Computed values

We ran r2SCAN+rVV10 on C14H13F3O5 (space group P-1, #2) and found that its hole effective mass at 10° from the a axis is 8.2 m₀ and its hole effective mass at 18° from the b axis is 17 m₀.
When KSn2VF8 (space group P-1) is calculated with r2SCAN+U+rVV10, the hole eff. mass (2° from [110]) is 10 m₀.
When AlCuBaP2 (space group Cmme, #67) is calculated with r2SCAN, the effective hole mass parallel to b is 0.29 m₀, the hole effective mass along the c axis is 0.85 m₀ and the effective mass of holes in the a direction is 1.2 m₀.
We ran r2SCAN+rVV10 on Bi2InLiCs2 (space group Ibam, #72) and found that its effective mass of holes in the a direction is 0.30 m₀, its hole effective mass along the c axis is 0.46 m₀ and its effective hole mass parallel to b is 2.6 m₀.
When TiCr3K3O8 (space group R-3m, #166) is calculated with r2SCAN+U, the in-plane (ab) hole effective mass is 4.6 m₀.
When zinc phosphate (space group P21/c, #14) is calculated with r2SCAN, the effective hole mass along a direction tilted 2° from the normal to the a–b plane is 1.1 m₀, the effective hole mass parallel to b is 1.5 m₀ and the hole effective mass at 2° from the a axis is 3.1 m₀.
When PdAg2F6 (space group P42/mnm, #136) is calculated with r2SCAN, the in-plane (ab) hole effective mass is 3.9 m₀ and the hole effective mass along the c axis is 9.3 m₀.
When C16H16Au2Cl4CuN10 (space group C2/m, #12) is calculated with r2SCAN+rVV10, the effective hole mass parallel to b is 5.9 m₀.